{"formula": "Zr15O29(TeO3)", "sg": "P1, triclinic", "xc": "PBE0", "unit-cell volume (48 atoms) [Å³]": 567.8}
{"formula": "L12 Pt3Cu", "sg": "Pm-3m", "xc": "DFT-PBE", "cell volume V (4 atoms) [Å³]": 59.18}
{"formula": "Li2CuClBr2", "sg": "P3m1, trigonal", "xc": "PET-OMat-S (machine-learned potential)", "cell volume [Å³]": 116.9, "number of formula units Z": 1}
{"formula": "hafnium tungsten nitride (Hf4WN4)", "sg": "I4/m, tetragonal", "xc": "DFT-PBEsol", "volume of the conventional unit cell (18 atoms) [Å³]": 215.9}
{"formula": "Cu2ZnSiO4", "sg": "C2/m", "xc": "SevenNet-l3i5 (machine-learned potential)", "unit-cell volume (16 atoms) [Å³]": 172.5}
{"formula": "hafnium scandium nitride (Hf2ScN)", "sg": "P63/mmc, hexagonal", "xc": "PET-OMAD-S (machine-learned potential)", "unit cell volume [Å³]": 137.2, "number of atoms in the cell": 8}
{"formula": "LaYScAlO6", "sg": "R3, rhombohedral", "xc": "DFT-PBE", "unit-cell volume (hexagonal axes, Z = 3) [Å³]": 361.2}
{"formula": "strontium yttrium oxide (Sr2Y2O5)", "sg": "C2/m, monoclinic", "xc": "DFT-r2SCAN", "unit cell volume (18 atoms) [Å³]": 288.9}
{"formula": "Ba2CaTeO6", "sg": "Fm-3m, cubic", "xc": "HSEsol", "unit cell volume [Å³]": 575.6, "number of formula units Z": 4}
{"formula": "lithium chromium manganese oxide (LiCr3Mn2O8)", "sg": "R-3m, rhombohedral", "xc": "PBE+U", "cell volume V (hexagonal axes) [Å³]": 457.8, "number of formula units Z": 3}
{"formula": "MnFeB3", "sg": "Cmcm", "xc": "DFT-r2SCAN", "unit cell volume (Z = 4) [Å³]": 157.6}
{"formula": "Nb4AlGeC2", "sg": "P-6m2, hexagonal", "xc": "PET-OMat-S (machine-learned potential)", "unit cell volume (8 atoms) [Å³]": 117.7, "volume per atom [Å³]": 14.72}
{"formula": "β-B2O3", "sg": "Cmc21", "xc": "DFT-r2SCAN", "unit cell volume [Å³]": 149.0, "number of formula units Z": 4}
{"formula": "rock-salt sodium fluoride", "xc": "DFT-PBE", "cell volume (Z = 4) [Å³]": 104.9, "volume per atom [Å³]": 13.11}
{"formula": "hexagonal close-packed technetium", "xc": "DFT-PBEsol", "unit cell volume [Å³]": 27.93, "number of atoms in the cell": 2, "volume per atom [Å³]": 13.96}
{"formula": "Y5Ni5Ga", "sg": "Cmcm", "xc": "DFT-PBE", "conventional cell volume (Z = 4) [Å³]": 859.8, "volume per atom [Å³]": 19.54}
{"formula": "praseodymium aluminum silicide (PrAl2Si2)", "sg": "P-3m1, trigonal", "xc": "PET-OMat-S (machine-learned potential)", "conventional cell volume [Å³]": 107.1, "number of atoms in the cell": 5, "volume per atom [Å³]": 21.42}
{"formula": "InGa5P3Sb3", "sg": "P3m1, trigonal", "xc": "DFT-HSE06", "unit-cell volume [Å³]": 305.5, "number of atoms in the cell": 12}
{"formula": "Li6CdCl8", "sg": "Fm-3m", "xc": "DFT-r2SCAN", "volume of the conventional unit cell [Å³]": 1119, "number of formula units Z": 4, "volume per atom [Å³]": 18.64}
{"formula": "Al-Ag compound AlAg2", "sg": "I4/mmm, tetragonal", "xc": "r2SCAN+SOC", "remark": "doubtful: it relaxed to a cell whose proportions differ from the given one's by over 8%", "unit-cell volume (Z = 2) [Å³]": 98.36, "volume per atom [Å³]": 16.39}
{"formula": "LaCuAl2Ga", "sg": "I4mm", "xc": "rMS-RPBEl", "volume of the unit cell [Å³]": 194.1, "number of formula units Z": 2}
{"formula": "Bi4SeS", "sg": "Pc, monoclinic", "xc": "MACE-MPA-0 (machine-learned potential)", "remark": "doubtful: it relaxed to a cell whose proportions differ from the given one's by over 8%", "cell volume V [Å³]": 369.1, "number of atoms in the cell": 12}
{"formula": "WTeSe", "sg": "Pm, monoclinic", "xc": "r2SCAN+rVV10", "cell volume [Å³]": 142.6, "number of atoms in the cell": 6}
{"formula": "ZrHfH4", "sg": "C2/m", "xc": "MACE-MPA-0 (machine-learned potential)", "remark": "doubtful: it relaxed to a cell whose proportions differ from the given one's by over 8%", "volume of the conventional unit cell [Å³]": 108.6, "number of atoms in the cell": 12, "volume per atom [Å³]": 9.047}